When Zn₂Pt₅Cu (I4/mmm, no. 139) is calculated with r²SCAN, the density is 16.90 g/cm³, the mean distance to the nearest neighbour is 2.708 Å, the lattice constant a is 5.548 Å, the lattice constant c is 7.469 Å and the mean distance from the Zn site to its 12 nearest neighbours is 2.730 Å. We ran r²SCAN on Co₇H (R-3m, no. 166) and found that its density is 8.77 g/cm³, its cohesive energy is 4.39 eV/atom and its states at Fermi level is 0.59 per eV per atom. When Hf2Pt2Cu2InAl (P-4m2) is calculated with r²SCAN, the density is 12.95 g/cm³, the energy above competing phases is 39 meV/atom, the cohesive energy is 5.44 eV/atom and the states at Fermi level is 0.36 per eV per atom. We ran r2SCAN+rVV10 on K₃NaHf₂Se₆ (C2/m, no. 12) (spin-unpolarized) and found that its density is 5.09 g/cm³ and its cohesive energy is 4.38 eV/atom. When CaAu₂SnSe₄ (I222, no. 23) is calculated with r2SCAN+rVV10 (remark: elastically unstable), the density is 6.65 g/cm³. We ran r²SCAN on TiWN₃ (Cmcm, no. 63) and found that its density is 8.21 g/cm³, its cohesive energy is 6.32 eV/atom and its states at Fermi level is 0.09 per eV per atom. When ordered V₃Ga₀.₅Al₀.₅ (Pm-3, no. 200) is calculated with r²SCAN, the density is 5.94 g/cm³. When B1 strontia is calculated with r²SCAN, the density is 5.01 g/cm³, the energy above competing phases is -830 meV/atom and the cohesive energy is 5.29 eV/atom. Experimentally, it has a density of 5.1 g/cm³ (cubic, 298 K) and a cohesive energy of 247 kcal/mol, or 5.36 eV per atom (298 K). We ran r²SCAN on B₃As₂Sb (Imm2, no. 44) and found that its density is 5.584 g/cm³, its mean distance to the nearest neighbour is 2.098 Å, its lattice constant a is 3.491 Å, its lattice constant b is 10.47 Å, its lattice constant c is 4.945 Å and its mean distance from the B site to its 4 nearest neighbours is 2.142 Å. We ran r²SCAN on CeNi₂Ge₂ (I4/mmm, no. 139) and found that its density is 8.03 g/cm³. When SrW₅Si₃ (Pmma, no. 51) is calculated with r²SCAN, the density is 11.29 g/cm³ and the states at Fermi level is 0.32 per eV per atom. We ran r2SCAN+U on CaCu₃O₄ (Pm-3n, no. 223) and found that its density is 5.71 g/cm³.